Computed values

With r²SCAN+U and HSE06, we obtain for CaLaFeCrO$_6$ (space group Pc, #7) a largest shear thickness coupling k2 of 0.6 %, a largest clamped film e31f of 0.72 C/m² and a largest harvesting figure of 1.7 GPa. With r2SCAN, we obtain for Na2PdS2 (space group Cmc21) a largest shear thickness coupling k2 of 1.1 %, a largest clamped film e31f of 0.14 C/m² and a largest harvesting figure of 0.16 GPa. Calculations on AgIn$_5$Se$_8$ (space group P$\bar{4}$2m, #111) with r²SCAN+rVV10 and r²SCAN yield a largest shear thickness coupling k2 of 2.9 %, a largest clamped film e31f of 0.29 C/m² and a largest harvesting figure of 0.9 GPa. With r²SCAN+rVV10 and r²SCAN, we obtain for GaGeSbSe (space group P3m1, #156) a largest shear thickness coupling k2 of 2.6 %, a largest clamped film e31f of 0.42 C/m² and a largest harvesting figure of 1.7 GPa. With r²SCAN+rVV10 and r²SCAN, we obtain for Bi2TeS2 (space group R3m) a largest shear thickness coupling k2 of 3.0 %, a largest clamped film e31f of 0.82 C/m² and a largest harvesting figure of 0.9 GPa. Calculations on CuAlBr$_4$ (space group P$\bar{4}$2c, #112) with r²SCAN+rVV10 and r²SCAN yield a largest shear thickness coupling k2 of 1.7 %, a largest clamped film e31f of 0.10 C/m² and a largest harvesting figure of 0.22 GPa. Calculations on Ag$_2$ZnSiTe$_4$ (space group I$\bar{4}$2m, #121) with r²SCAN+rVV10 and r²SCAN yield a largest shear thickness coupling k2 of 0.0 %, a largest clamped film e31f of 0.04 C/m² and a largest harvesting figure of 0.02 GPa. Calculations on CuBe$_2$GaSe$_4$ (space group I$\bar{4}$2m, #121) with r2SCAN yield a largest shear thickness coupling k2 of 0.8 %, a largest clamped film e31f of 0.19 C/m² and a largest harvesting figure of 0.4 GPa.